Formula & Symmetry & System & Functional & Remark & Magnetic moment per atom [μB/atom] & experimental value \\
\hline
tetragonal Rb4NpSe5 & I4 & - & r²SCAN+rVV10 & - & 0.10 & - \\
tetragonal TaRhNiLi & I-4m2 & on the lattice of TaRhNiCu & PBEsol & - & 0.00 & - \\
trigonal ordered Hf0.5Zr0.5Fe2 & P-3m1 & - & SCAN+rVV10 & - & 1.24 & - \\
tetragonal Zr2Co & I4/mcm & - & r²SCAN+D3 & in its own antiferromagnetic order & 0.00 & - \\
CuSbS & Pnma & - & r²SCAN & - & 0.00 & - \\
RbAgPu2S4 & Cmcm & - & r²SCAN+rVV10 & - & 1.25 & - \\
tetragonal SrLa2Mn2O7 & I4mm & - & r²SCAN+U & - & 0.67 & - \\
rhombohedral ZrFe2Cu & R3m & - & r²SCAN & the magnetic order is undecided & 0.98 & - \\
tetragonal AgZn2AlTe4 & I-4 & - & r²SCAN & - & 0.00 & - \\
tetragonal FeRhPt & I4mm & - & r²SCAN & not the ground state & 1.49 & - \\
Zn2TiTe4 & I-4 & - & r²SCAN+rVV10 & - & 0.00 & - \\
orthorhombic La5CoGa2 & Pbam & - & r²SCAN & - & 0.00 & - \\
alpha-cobalt & P63/mmc & -2.4% uniaxial strain along [1-100] & PBEsol & - & 1.55 & unstrained Co (hcp, P63/mmc): saturation moment per atom = 1.7 μB \\
CrNi2Ir2 & Immm & - & r²SCAN & - & 0.00 & - \\
monoclinic Pu(SO4)(TeO3) & P21/c & - & r²SCAN+rVV10 & - & 0.40 & - \\
trigonal CuZnAsO4 & P31 & - & r²SCAN+U & - & 0.00 & - \\
Ag4ZnS3 & Cc & - & r²SCAN+rVV10 & - & 0.00 & - \\
cubic Ca6SnO8 & Fm-3m & - & r²SCANh & - & 0.00 & - \\
ZrIrSn & P-62m & - & r²SCAN & - & 0.00 & - \\
rhombohedral YRhN2 & R-3m & - & r²SCAN & - & 0.00 & - \\
MnRh5Zn2 & I4/mmm & - & r²SCAN & - & 0.00 & - \\
orthorhombic AgCo2NiF8 & Cmmm & (010) surface plane, 10.2 Å film & HSE06 & not the ground state & 0.75 & - \\
GaAl3O6 & P-1 & - & r²SCAN+rVV10 & - & 0.00 & - \\
hexagonal tungsten disilicide & P6222 & - & r²SCAN+rVV10 & - & 0.00 & - \\
orthorhombic TlYO3 & Ibca & - & r²SCAN & - & 0.00 & - \\
orthorhombic La6Zn5Ge & Cmmm & - & r²SCAN & - & 0.00 & - \\
Mg2MnFe3 & R-3m & - & r²SCAN & - & 0.00 & - \\
orthorhombic lithium nickel phosphate & Pnma & - & r²SCAN+U & - & 0.00 & - \\
tetragonal FeAu & P4/nmm & - & r²SCAN & - & 1.49 & - \\
MnRh2Ga & Fm-3m & spins tetrahedral & LDA & - & 0.00 & - \\
cubic Cr3Pd & Pm-3n & on the lattice of V3Pd & SCAN+rVV10 & - & 0.97 & - \\
orthorhombic bismuth trioxide & P212121 & - & r²SCAN & - & 0.00 & - \\